{"formula": "Ca6Sb3O2", "sg": "I4/mmm", "xc": "r²SCAN+rVV10", "shear modulus of elasticity [GPa]": 23.8, "Young's modulus of elasticity [GPa]": 62.3, "negative ratio of transverse to axial strain": 0.31, "calculated density [g cm⁻³]": 3.86, "bulk modulus of elasticity [GPa]": 53.5, "universal anisotropy index (5G_V/GR + KV/KR − 6)": 1.6}